## Fm-3m SrF2(111) on monolayer MoS2
r²SCAN+rVV10 results
remark: an idealized interface; this method failed its lab check
clamped-ion interfacial 1/C: 9.1 m²/F
EOT increase with ions held fixed: 3.1 Å

## tetragonal HfO2(100) (distorted by relaxation)/1L-InSe interface
r²SCAN+rVV10 results
remark: an idealized interface; this method failed its lab check
clamped-ion interfacial 1/C: 6.6 m²/F
EOT increase with ions held fixed: 2.3 Å